At the hybrid DFT (HSE06) level, a ZnBeTe2(1 0 2) slab (space group I-42d, no. 122) (outermost layer Te, subsurface Zn2Be2Te2, from the bulk band edges) shows a surface electron affinity (EA) of 2.86 eV.
At the hybrid DFT (HSE06) level, a Sr2Zr7O16(01-12) slab (space group R-3, no. 148) (outermost layer O, subsurface O, O, Zr and Sr, from the bulk band edges) shows a surface electron affinity (EA) of 2.26 eV.